DFT results

| Crystal | Space group | Functional | Result |
|---|---|---|---|
| CaMg2In2 | I4/mmm | r²SCAN | ε′(633 nm) -13; imaginary part of the relative permittivity at 633 nm 17 |
| Be4N2Se | Fd-3m | r²SCAN | cell volume per atom 9.1 Å^3/atom |